{"compound": "CuMn2AlO6", "space_group": "P1, #1", "method": "r2SCAN+U", "density [g/cc]": 5.15, "ΔE vs. competing phases [meV/atom]": 33}
{"compound": "AcRh2Sn", "space_group": "Cmcm, #63", "method": "r²SCAN", "density [g/cc]": 9.96, "ΔE vs. competing phases [meV/atom]": -14, "cohesive energy per atom [eV per atom]": 5.13, "N(E_F) [per eV per atom]": 0.53}
{"compound": "silver aluminium sulfide", "space_group": "P4_2/m, #84", "lab value": "AgAlS2 (chalcopyrite, I-42d): density = 3.94 g/cm³", "method": "HSE06", "density [g/cc]": 2.710, "average nearest-neighbor distance [Å]": 2.298, "unit-cell edge length a [Å]": 6.431, "cell length c [Å]": 5.896, "⟨d⟩ from the Ag site to its 2 NNs [Å]": 2.391}
{"compound": "Pd2Au3", "space_group": "C2/c", "method": "r²SCAN", "density [g/cc]": 16.25, "cohesive energy per atom [eV per atom]": 3.80, "N(E_F) [per eV per atom]": 0.291}